DFT results

SrB2O4 (strontium metaborate) (space group Cccm) by DFT-r2SCAN -> B 2p electron count per atom (filled states) 1.0, VBM-referenced center of mass of the occupied B 2p partial DOS -4.73 eV, O 2p electron count per atom (filled states) 5.0, VBM-referenced center of mass of the occupied O 2p partial DOS -2.74 eV
Sc6Te3SeS2 (space group C2/m) by DFT-r2SCAN -> Se 4p electron count per atom (filled states) 4.7, Se 4p-band center vs. E_F (occupied states) -5.19 eV, S 3p electron count per atom (filled states) 4.7, S 3p-band center vs. E_F (occupied states) -5.81 eV